[r2SCAN] RhBa2O4 [I4_1/acd, no. 142]: states at the Fermi level = 0.39 per eV per atom
[r2SCAN] SnInCu2 [Pmm2, no. 25]: states at the Fermi level = 0.38 per eV per atom
[r2SCAN] Ag4Mg4Ca3 [Immm, no. 71]: states at the Fermi level = 0.49 per eV per atom
[r2SCAN] Sr8RhPt2 [C2/m]: states at the Fermi level = 0.45 per eV per atom
[r2SCAN+U] AmNiAtO6 [P312, no. 149]: states at the Fermi level = 0.031 per eV per atom
[r2SCAN] Y2ScAl2 [P4/mbm]: states at the Fermi level = 0.80 per eV per atom
[r2SCAN] GaZn2Nb [P4/mmm, no. 123]: states at the Fermi level = 0.20 per eV per atom
[r2SCAN] AuSr3Si2 [Pnma, no. 62]: states at the Fermi level = 0.51 per eV per atom
[r2SCAN+U] Ag5Mn2Cl12 [C2/m]: states at the Fermi level = 0.42 per eV per atom
[r2SCAN] InAu3Ba2 [Fmmm, no. 69]: states at the Fermi level = 0.65 per eV per atom
[r2SCAN] Sc5Se7 [C2/m, no. 12]: states at the Fermi level = 0.23 per eV per atom
[r2SCAN] Sc4P2Se [R-3m, no. 166]: states at the Fermi level = 0.48 per eV per atom
[r2SCAN] Zn4Pd2Ir [I4/mmm, no. 139]: states at the Fermi level = 0.26 per eV per atom
[r2SCAN+rVV10] Na2CsTe2 [P2_1/m, no. 11]: states at the Fermi level = 0.056 per eV per atom
[r2SCAN+rVV10] VNb2S6 [C2/m, no. 12]: states at the Fermi level = 0.37 per eV per atom
[r2SCAN] Ir2RhMg8 [Immm, no. 71]: states at the Fermi level = 0.38 per eV per atom